Calculated properties

GaPd3 (P4/mbm, #127) was studied in DFT-r2SCAN, where its convex hull distance ΔE_hull equals 14 meV/atom, its atomisation energy per atom equals 4.28 eV per atom, its total density of states (TDOS) at E_F equals 0.45 per eV per atom, its band-structure Sommerfeld coefficient γ_band equals 4.28 mJ/(mol K²) and its D_calc equals 10.93 g/cc.
Within r2SCAN+rVV10, V3TiSe8 (R-3m, #166) is found to have a convex hull distance ΔE_hull of 16 meV/atom, an atomisation energy per atom of 4.40 eV per atom, a total density of states (TDOS) at E_F of 0.22 per eV per atom, a band-structure Sommerfeld coefficient γ_band of 6.1 mJ/(mol K²) and a D_calc of 5.40 g/cc.
Within DFT-r2SCAN, FePd6Cu (P4/mmm) is found to have a convex hull distance ΔE_hull of 25 meV/atom, an atomisation energy per atom of 4.25 eV per atom, a total density of states (TDOS) at E_F of 0.85 per eV per atom, a band-structure Sommerfeld coefficient γ_band of 16.08 mJ/(mol K²) and a D_calc of 11.03 g/cc.
Au2IrBa8 (C2/m, #12) was studied in DFT-r2SCAN, where its convex hull distance ΔE_hull equals 18 meV/atom, its atomisation energy per atom equals 3.14 eV per atom, its total density of states (TDOS) at E_F equals 0.63 per eV per atom, its band-structure Sommerfeld coefficient γ_band equals 16.3 mJ/(mol K²), its D_calc equals 5.08 g/cc and its formation enthalpy with spin-orbit coupling equals -0.370 eV per atom.